Simulation summary

Y2Ni8P (Amm2) was studied in DFT (r2SCAN), where its density of states at the Fermi energy equals 0.68 per eV per atom.
An interstitial hydrogen atom (H_{i}) in ordered Ga0.75Al0.25N (Cm, no. 8) was studied in hybrid DFT (HSE06), where its (−1/+1) charge transition level above the VBM equals 2.84 eV and its (−1/+1) charge transition level below the CBM equals 0.89 eV.